Simulation summary

LiLaPtSn (space group F-43m, #216) was studied in DFT (PBE), where its enthalpy of formation equals -0.83 eV/atom.
NbV2 (space group Fd-3m, #227) was studied in DFT (r2SCAN), where its enthalpy of formation equals -0.05 eV/atom.
Within r2SCAN+U, Cr4Sb3AsO16 (space group Pmm2, #25) is found to have an enthalpy of formation of -1.94 eV/atom.
Within hybrid DFT (HSE06), K4CaZnO4 (space group I222, #23) is found to have an enthalpy of formation of -1.51 eV/atom.
Within DFT (PBE), Pb2SbPO6 (space group Pmm2, #25) is found to have an enthalpy of formation of -1.30 eV/atom.
Within r2SCAN+rVV10, Rb2LaSbSe4 (space group Cm, #8) is found to have an enthalpy of formation of -1.42 eV/atom.
Tl4TeO3 (space group P-1, #2) was studied in r2SCAN+rVV10, where its enthalpy of formation equals -0.80 eV/atom.
Ti2Ni2InSb (space group R3m, #160) was studied in DFT (r2SCAN), where its enthalpy of formation equals -0.54 eV/atom.